Simulation summary

According to r2SCAN+D3(BJ)+SOC, boron phosphide (BP) (R-3m, #166) has a volume of the conventional unit cell (hexagonal axes) of 138.9 Å³, a number of formula units Z of 6 and a volume per atom of 11.57 Å³.

At the r2SCAN+U level, Sr3Fe2TeO9 (P-3m1, #164) shows a volume of the conventional unit cell of 185.5 Å³ and a number of formula units Z of 1.

According to r2SCAN+rVV10, Hf4CuSi3 (Pmm2, #25) has a volume of the conventional unit cell of 135.1 Å³, a number of formula units Z of 1 and a volume per atom of 16.89 Å³.

According to DFT (r2SCAN), Nd2ZnSi3 (P6/mmm) has a volume of the conventional unit cell of 246.8 Å³, a number of formula units Z of 2 and a volume per atom of 20.57 Å³.

According to DFT (PBEsol), Heusler MnNi2Sn has a volume of the conventional unit cell of 211.8 Å³ and a number of atoms in the cell of 16.

According to r2SCAN+rVV10, PtIn (P6/mmm, #191) has a volume of the conventional unit cell of 121.6 Å³, a number of formula units Z of 3 and a volume per atom of 20.26 Å³.

According to PET-OMat-S (machine-learned potential), Hg2SeTe (R3m, #160) has a volume of the conventional unit cell (hexagonal axes) of 406.7 Å³, a number of formula units Z of 3 and a volume per atom of 33.89 Å³.

At the DFT (PBEsol) level, AgSn2 (Fm-3m, #225) shows a volume of the conventional unit cell (Z = 4) of 297.9 Å³.

At the DFT (r2SCAN) level, Zr2Ti2GeSi (P4mm) shows a volume of the conventional unit cell of 107.9 Å³, a number of formula units Z of 1 and a volume per atom of 17.99 Å³.

At the PET-OMAD-S (machine-learned potential) level, PbSi2Ge3 (I-4m2, #119) shows a volume of the conventional unit cell of 291.1 Å³ and a number of formula units Z of 2.

At the DFT-LDA level, CdMg5Te6 (C2, #5) shows a volume of the conventional unit cell of 617.1 Å³ and a number of formula units Z of 2.

According to rev-vdW-DF2+U, CuAgO2 (Pmna, #53) has a volume of the conventional unit cell of 99.84 Å³ and a number of formula units Z of 2.

According to DFT (r2SCAN), BaRh2Cu (R-3m, #166) has a volume of the conventional unit cell (hexagonal axes, 12 atoms) of 272.4 Å³.

According to DFT (r2SCAN), BaPbSn2O6 (Amm2) has a volume of the conventional unit cell (Z = 2) of 279.3 Å³.

According to DFT (r2SCAN), Ca5Al2 (P21/m, #11) has a volume of the conventional unit cell of 455.1 Å³ and a number of formula units Z of 2.

At the SevenNet-l3i5 (machine-learned potential) level, La2Ni2FeRuAl4 (P-4m2, #115) shows a volume of the conventional unit cell of 178.0 Å³ and a number of atoms in the cell of 10.

According to DFT (r2SCAN), InSbS4 (Imma, #74) has a volume of the conventional unit cell of 576.7 Å³ and a number of atoms in the cell of 24.

According to DFT (r2SCAN), ScGa (Pm-3m, #221) has a volume of the conventional unit cell of 37.24 Å³ and a number of atoms in the cell of 2.

At the DFT (r2SCAN) level, Ca2LaAg (Cmcm, #63) shows a volume of the conventional unit cell (16 atoms) of 548.2 Å³ and a volume per atom of 34.26 Å³.

According to DFT (PBEsol), ordered K0.75Li0.25I (Pm-3m, #221) has a volume of the conventional unit cell (8 atoms) of 317.6 Å³.

At the DFT-LDA level, YScGa2 (Amm2, #38) shows a volume of the conventional unit cell of 165.4 Å³ and a number of formula units Z of 2.

According to DFT (r2SCAN), Ti4Nb2V2Re4Hg3 (Cmmm, #65) has a volume of the conventional unit cell (Z = 4) of 994.8 Å³ and a volume per atom of 16.58 Å³.

According to DFT (r2SCAN), TiAl5 (P6322, #182) has a volume of the conventional unit cell of 191.5 Å³ and a number of formula units Z of 2.

According to r2SCAN+rVV10, AgP15 (P-1) has a volume of the conventional unit cell (32 atoms) of 649.0 Å³.

According to DFT (PBEsol), Y2Si3 (Fdd2, #43) has a volume of the conventional unit cell (Z = 8) of 753.9 Å³.

At the DFT (r2SCAN) level, gadolinium oxyhydride (GdHO) (P4/nmm, #129) shows a volume of the conventional unit cell (6 atoms) of 82.62 Å³.

At the HSE12s level, MgSnCu3Ag (R3m, #160) shows a volume of the conventional unit cell (hexagonal axes) of 290.3 Å³, a number of atoms in the cell of 18 and a volume per atom of 16.13 Å³.

According to DFT (PBEsol), Al9NiPt5 (R3, #146) has a volume of the conventional unit cell (hexagonal axes, Z = 3) of 698.2 Å³ and a volume per atom of 15.52 Å³.

According to AM05, Li2MoO3(TeO3) (P21/c) has a volume of the conventional unit cell of 491.6 Å³, a number of atoms in the cell of 40 and a volume per atom of 12.29 Å³.

According to HSE12s, MoPt2Co (P4/mmm, #123) has a volume of the conventional unit cell of 58.47 Å³ and a number of formula units Z of 1.

At the SevenNet-0 (machine-learned potential) level, Ir5InGa4 (P4/mmm) shows a volume of the conventional unit cell (10 atoms) of 150.3 Å³.

According to r2SCAN+U, strontium nickelate (SrNiO3) (C2/m, #12) has a volume of the conventional unit cell of 239.0 Å³, a number of formula units Z of 4 and a volume per atom of 11.95 Å³.